{"compound": "ZrFeGa5", "space_group": "P4/mmm", "method": "revTPSS", "computed band gap Eg [eV]": 0.0}